Calculated properties

| crystal | symmetry | theory | result |
|---|---|---|---|
| ZnAuLaAs2 | P3m1, No. 156 | r2SCAN+D3(BJ)-ATM | conventional cell volume (5 atoms) 112.3 Å³ |
| Mo2Ti3Si2C7 | R3m, No. 160 | DFT (PBEsol) | unit cell volume (hexagonal axes) 505.5 Å³; number of atoms in the cell 42 |
| AlIn3GaN5 | R3m, No. 160 | hybrid DFT (HSE06) | cell volume V (hexagonal axes) 407.9 Å³; number of formula units Z 3 |
| MgBaPF | P4/nmm, No. 129 | AM05 | conventional cell volume (Z = 2) 174.4 Å³ |
| Ga2Gd6CO | Fm-3m, No. 225 | hybrid DFT (HSE06) | cell volume (Z = 4) 910.4 Å³ |
| TiC | P63mc | MACE-MPA-0 (machine-learned potential) | unit cell volume 95.83 Å³; number of atoms in the cell 8 |
| InCdIr4Sr4Si2 | I4mm, No. 107 | DFT (PBEsol) | conventional cell volume (Z = 2) 568.3 Å³; volume per atom 23.68 Å³ |
| Ag3TeSe4 | Cmmm, No. 65 | r2SCAN+rVV10 | volume of the unit cell (16 atoms) 349.1 Å³ |
| MnCs4S4 | P-1, No. 2 | DFT (r2SCAN) | cell volume (18 atoms) 648.5 Å³ |
| lonsdaleite (C) | P63/mmc | DFT (PBEsol) | cell volume 22.52 Å³; number of atoms in the cell 4 |
| LaSeO3F | P21/m | hybrid DFT (HSE06) | cell volume (12 atoms) 235.3 Å³ |
| ScLiSe2 | Cmme, No. 67 | r2SCAN+rVV10 | volume of the unit cell (Z = 8) 646.7 Å³ |
| Nb2PbO6 | C2/m, No. 12 | r2SCAN+rVV10 | cell volume (18 atoms) 263.9 Å³ |
| lonsdaleite-type Sn | - | PET-MAD-S 1.6 (machine-learned potential) | conventional cell volume (4 atoms) 142.1 Å³; volume per atom 35.54 Å³ |
| chalcopyrite CuAlSe2 | I-42d | r2SCAN+SOC | cell volume V 345.8 Å³; number of formula units Z 4; volume per atom 21.61 Å³ |
| AuTm2 | Pnma, No. 62 | DFT (r2SCAN) | cell volume V 296.8 Å³; number of formula units Z 4 |
| ReLa2O5 | I4/m, No. 87 | DFT (r2SCAN) | unit cell volume 482.6 Å³; number of formula units Z 4 |
| As2PS6 | P-31m, No. 162 | PBEsol+D3(BJ) | unit-cell volume (9 atoms) 165.0 Å³; volume per atom 18.33 Å³ |
| ZnAgTi2 | I4/mmm, No. 139 | PET-OMat-S (machine-learned potential) | conventional cell volume 132.2 Å³; number of atoms in the cell 8; volume per atom 16.52 Å³ |
| PdAs2 | C2/c, No. 15 | MACE-MPA-0 (machine-learned potential) | volume of the conventional unit cell 244.8 Å³; number of atoms in the cell 12 |
| NiPt2RuSi4 | Pm, No. 6 | DFT (PBEsol) | unit-cell volume (8 atoms) 110.2 Å³ |
| Nb6C5N | P-31m, No. 162 | DFT (PBEsol) | volume of the conventional unit cell (12 atoms) 130.1 Å³; volume per atom 10.84 Å³ |
| Bi2ZnTiO6 | R3 | hybrid DFT (HSE06) | unit cell volume (hexagonal axes) 387.9 Å³; number of atoms in the cell 30 |
| SnPb3Cd2S6 | P3m1, No. 156 | vdW-DF2 | cell volume V (12 atoms) 324.3 Å³ |
| Ti4Fe2As3 | Amm2 | DFT (r2SCAN) | cell volume V 263.3 Å³; number of formula units Z 2 |
| Mn2BeB2 | Cmmm | DFT (r2SCAN) | conventional cell volume (10 atoms) 83.50 Å³ |
| VHfO4 | P2_1/c, No. 14 | DFT (PBEsol) | volume of the unit cell (Z = 2) 133.5 Å³ |
| CuZn3S4 | P-43m, No. 215 | SevenNet-0 (machine-learned potential) | unit-cell volume (Z = 1) 158.4 Å³; volume per atom 19.80 Å³ |
| Al3GaP3As | R3m, No. 160 | DFT (PBEsol) | volume of the conventional unit cell (hexagonal axes, 24 atoms) 503.0 Å³ |
| GaAl3Ag4O8 | R-3m, No. 166 | DFT (PBEsol) | volume of the unit cell (hexagonal axes, 48 atoms) 537.5 Å³ |
| BiAgLi2 | F-43m, No. 216 | r2SCAN+rVV10 | unit cell volume 308.2 Å³; number of atoms in the cell 16; volume per atom 19.26 Å³ |
| CuIr2Mg6 | P-3m1, No. 164 | DFT-LDA | unit-cell volume (Z = 1) 142.5 Å³; volume per atom 15.83 Å³ |